ZnO in Pm-3n; r2SCAN shifted to the HSE06 gap; RI (long-wavelength limit): 1.80; high-frequency dielectric constant: 3.25; optical constant n at 589 nm: 1.89; photon energy at which the direct absorption coefficient reaches 1 μm⁻¹: 2.70 eV; calculated offset of the absorption onset above the band gap: 0.00 eV; photon energy at which the direct absorption coefficient reaches 10 μm⁻¹: 3.47 eV; vs lab value: ZnO (P63mc): refractive index = 2.029 (at 589 nm); ZnO (wurtzite, P63mc): electronic permittivity = 3.72 (low temperature)
Ba4Bi3F17 in P1; r2SCAN shifted to the HSE06 gap + spin-orbit coupling; RI (long-wavelength limit): 1.71; high-frequency dielectric constant: 2.92; optical constant n at 589 nm: 1.73; double refraction at long wavelengths: 0.006; birefringence Δn at 589 nm: 0.006; Abbe's number: 41
C18H12Cl2N2O in P-1; r2SCAN+rVV10 shifted to the HSE06 gap; RI (long-wavelength limit): 1.92; high-frequency dielectric constant: 3.68; optical constant n at 589 nm: 2.03; double refraction at long wavelengths: 0.519; birefringence Δn at 589 nm: 0.659; Abbe's number: 8.3
Ba2YMoO6 in I4/mmm; r2SCAN+U shifted to the HSE06 gap; RI (long-wavelength limit): 2.18; high-frequency dielectric constant: 4.75; optical constant n at 589 nm: 2.27; double refraction at long wavelengths: 0.065; birefringence Δn at 589 nm: 0.066; photon energy at which the direct absorption coefficient reaches 1 μm⁻¹: 2.86 eV
Cs2CdH4 in Pnma; r2SCAN shifted to the HSE06 gap; RI (long-wavelength limit): 1.76; high-frequency dielectric constant: 3.09; optical constant n at 589 nm: 1.81; double refraction at long wavelengths: 0.004; birefringence Δn at 589 nm: 0.004; Abbe's number: 22
AgMn(SeO4)2 in C2/m; r2SCAN shifted to the HSE06 gap; RI (long-wavelength limit): 2.02; high-frequency dielectric constant: 4.08; optical constant n at 589 nm: 2.45; double refraction at long wavelengths: 0.133; birefringence Δn at 589 nm: 0.301; photon energy at which the direct absorption coefficient reaches 1 μm⁻¹: 2.09 eV
C6H3Br3N2 in Pca21; r2SCAN+rVV10 shifted to the HSE06 gap; RI (long-wavelength limit): 1.81; high-frequency dielectric constant: 3.29; optical constant n at 589 nm: 1.85; double refraction at long wavelengths: 0.159; birefringence Δn at 589 nm: 0.171; Abbe's number: 32
ordered C2NSBr0.5Cl0.5 in Pnma; r2SCAN+rVV10 shifted to the HSE06 gap; RI (long-wavelength limit): 2.15; high-frequency dielectric constant: 4.60; optical constant n at 589 nm: 2.47; double refraction at long wavelengths: 0.958; birefringence Δn at 589 nm: 1.554; photon energy at which the direct absorption coefficient reaches 1 μm⁻¹: 2.47 eV
Tl3Nd3NpS8 in R-3m; r2SCAN+rVV10 shifted to the HSE06 gap; RI (long-wavelength limit): 2.45; high-frequency dielectric constant: 6.01; optical constant n at 589 nm: 2.63; double refraction at long wavelengths: 0.033; birefringence Δn at 589 nm: 0.061; photon energy at which the direct absorption coefficient reaches 1 μm⁻¹: 2.76 eV
Cs3Ac2NpS6 in C2/m; r2SCAN+rVV10 shifted to the HSE06 gap; RI (long-wavelength limit): 2.12; high-frequency dielectric constant: 4.51; optical constant n at 589 nm: 2.29; double refraction at long wavelengths: 0.121; birefringence Δn at 589 nm: 0.245; photon energy at which the direct absorption coefficient reaches 1 μm⁻¹: 2.22 eV
AsOBr in C2; r2SCAN+rVV10 shifted to the HSE06 gap; RI (long-wavelength limit): 2.02; high-frequency dielectric constant: 4.09; optical constant n at 589 nm: 2.10; double refraction at long wavelengths: 0.415; birefringence Δn at 589 nm: 0.503; Abbe's number: 17
C21H12ClN3O in P-1; r2SCAN+rVV10 shifted to the HSE06 gap; RI (long-wavelength limit): 1.87; high-frequency dielectric constant: 3.51; optical constant n at 589 nm: 1.97; double refraction at long wavelengths: 0.399; birefringence Δn at 589 nm: 0.501; Abbe's number: 9.7
Ba3GeO in I4/mcm; r2SCAN+rVV10 shifted to the HSE06 gap; RI (long-wavelength limit): 4.23; high-frequency dielectric constant: 17.9; optical constant n at 589 nm: 3.32; double refraction at long wavelengths: 0.659; birefringence Δn at 589 nm: 0.049; photon energy at which the direct absorption coefficient reaches 1 μm⁻¹: 0.33 eV
SrBO2(OH) in P21/c; r2SCAN shifted to the HSE06 gap; RI (long-wavelength limit): 1.61; high-frequency dielectric constant: 2.58; optical constant n at 589 nm: 1.62; double refraction at long wavelengths: 0.077; birefringence Δn at 589 nm: 0.079; Abbe's number: 70
Pu2Cl8F in P-1; r2SCAN+rVV10 shifted to the HSE06 gap; RI (long-wavelength limit): 2.16; high-frequency dielectric constant: 4.65; optical constant n at 589 nm: 2.55; double refraction at long wavelengths: 0.400; birefringence Δn at 589 nm: 0.819; photon energy at which the direct absorption coefficient reaches 1 μm⁻¹: 1.95 eV
C18H24N2O4Pd in P-1; r2SCAN+rVV10 shifted to the HSE06 gap; RI (long-wavelength limit): 1.72; high-frequency dielectric constant: 2.97; optical constant n at 589 nm: 1.76; double refraction at long wavelengths: 0.174; birefringence Δn at 589 nm: 0.187; Abbe's number: 31